Crystal & Symmetry & Method & Result \\
\hline
Ca2YRh4Sb3 & #115 & DFT-r2SCAN & conventional cell volume 216.5 Å³; number of formula units Z 1 \\
Rb2CdO2 & #139 & mBEEF & conventional cell volume (10 atoms) 255.7 Å³ \\
Ag2CuAsO4 & #1 & DFT-PBEsol & conventional cell volume (8 atoms) 105.5 Å³ \\
Ba2BeP2 & #59 & r2SCAN+rVV10 & conventional cell volume (10 atoms) 269.1 Å³; volume per atom 26.91 Å³ \\
delta-WN & #187 & DFT-PBE & conventional cell volume 20.75 Å³; number of atoms in the cell 2; volume per atom 10.37 Å³ \\
Hg3Se2Cl2 & I213 & MACE-MPA-0 (machine-learned potential) & conventional cell volume (28 atoms) 825.7 Å³; volume per atom 29.49 Å³ \\
ZrTa2WC4 & #12 & SevenNet-l3i5 (machine-learned potential) & conventional cell volume (16 atoms) 185.0 Å³ \\
BeCd2ZnS4 & #160 & PET-OMat-S (machine-learned potential) & conventional cell volume (hexagonal axes) 517.4 Å³; number of formula units Z 3 \\
Cs2Pd3Pb4 & #166 & DFT-r2SCAN & conventional cell volume (hexagonal axes) 938.5 Å³; number of atoms in the cell 27; volume per atom 34.76 Å³ \\
TaMo & #67 & AM05 & conventional cell volume 130.8 Å³; number of atoms in the cell 8 \\
Ca2LaSbO6 & P21/c & DFT-r2SCAN & conventional cell volume (20 atoms) 280.0 Å³ \\
Sc3Hf2N4 & #166 & PET-OMAD-S (machine-learned potential) & conventional cell volume (hexagonal axes, 27 atoms) 339.9 Å³ \\
CuAgIn2Se4 & #82 & r2SCAN+SOC & conventional cell volume 419.8 Å³; number of atoms in the cell 16; volume per atom 26.24 Å³ \\
P2H & #12 & r2SCAN+rVV10 & conventional cell volume 202.4 Å³; number of atoms in the cell 12 \\
K2PtSe2 & #71 & DFT-HSE06 & conventional cell volume 273.9 Å³; number of atoms in the cell 10 \\
Rb2In2PbSn & P4mm & MS-PBEl & conventional cell volume 229.0 Å³; number of formula units Z 1 \\
Sn3Si2Ge4C3 & Cm & HSE03 & conventional cell volume 450.0 Å³; number of atoms in the cell 24 \\
PbSi7 & #121 & DFT-r2SCAN & conventional cell volume (Z = 2) 352.0 Å³; volume per atom 22.00 Å³ \\
LiRuWO6 & #60 & HSE06+D3 & conventional cell volume (Z = 4) 375.1 Å³ \\
α-Si3N4 & - & PET-MAD-S 1.6 (machine-learned potential) & conventional cell volume 292.2 Å³; number of atoms in the cell 28 \\
NbRu2Ta & #225 & DFT (LDA) & conventional cell volume 241.7 Å³; number of formula units Z 4 \\
Co3Pt2Fe3 & #166 & DFT-r2SCAN & conventional cell volume (hexagonal axes, Z = 3) 306.4 Å³ \\
CaBeI4 & #14 & r2SCAN+rVV10 & conventional cell volume (Z = 4) 886.1 Å³; volume per atom 36.92 Å³ \\
KLiZnO2 & #156 & DFT-r2SCAN & conventional cell volume 62.81 Å³; number of formula units Z 1; volume per atom 12.56 Å³ \\
BaSnN2 & #129 & DFT-r2SCAN & conventional cell volume 143.0 Å³; number of atoms in the cell 8 \\
Pt2GeSi & #26 & PET-OMat-S (machine-learned potential) & conventional cell volume 128.7 Å³; number of formula units Z 2 \\
Ba3Mg & #63 & DFT-r2SCAN & conventional cell volume (Z = 4) 843.0 Å³ \\
Sr2FeVO6 & P4/mmm & PET-OMat-S (machine-learned potential) & conventional cell volume 120.5 Å³; number of atoms in the cell 10; volume per atom 12.05 Å³ \\
Cs2Na2NpS4 & #12 & r2SCAN+rVV10 & conventional cell volume 511.4 Å³; number of atoms in the cell 18 \\
FeNiAsBr & P3m1 & MACE-MPA-0 (machine-learned potential) & conventional cell volume 75.14 Å³; number of atoms in the cell 4; volume per atom 18.78 Å³ \\
MgHfN2 & #156 & r2SCAN+rVV10 & conventional cell volume 49.39 Å³; number of formula units Z 1 \\
langasite-type La3Ga5SnO14 & - & DFT-HSE06 & conventional cell volume (Z = 1) 306.7 Å³ \\